Calculated properties

[r2SCAN meta-GGA] LaMgCu2Zn2 [P-3m1]: width of hyperbolic range = 0.00 eV, mean interband ε2 from 800 to 2500 nm = 43
[r2SCAN+rVV10] BaCuSiTe3 [Pc]: energy of formation = -0.8 eV/atom
[vdW-DF-C09] KNbS2 [P-6m2]: elastic Debye temperature = 429.0 K
[HSE06 hybrid DFT] amorphous Hf0.1667Si0.1667O0.6667, Ga on the Si site (Ga_Si), avg. over sites (remark: this method failed its lab check; a learned potential made the glass): transition level above valence band (0/-1) = 1.00 eV, transition level below conduction band (0/-1) = 4.94 eV, transition level above valence band (-1/-3) = 4.97 eV, transition level below conduction band (-1/-3) = 0.97 eV